Simulation summary

Task: estimate the r2SCAN+rVV10 result for BrI3Mg2 [Pm] (-3% [010] uniaxial strain).
Answer: strain energy 4.930 meV/atom and tension-positive uniaxial stress -1.629 GPa

Task: estimate the DFT (LDA) result for Al5C3N [P63mc] (-2% biaxial strain in the (0001) plane).
Answer: strain energy 13.71 meV/atom and mean biaxial stress (tension positive) -9.995 GPa

Q: What does DFT (r2SCAN) give for KLi2F3 [Immm] (-0.8% biaxial strain in the (010) plane)?
A: The strain energy is 0.436 meV/atom and the mean biaxial stress (tension positive) is -0.778 GPa.

Q: What does SevenNet-l3i5 (machine-learned potential) give for Ni3P2 [P-4m2] (+3% strain along [100], no Poisson relaxation)?
A: The strain energy is 6.575 meV/atom and the tension-positive uniaxial stress is 5.593 GPa.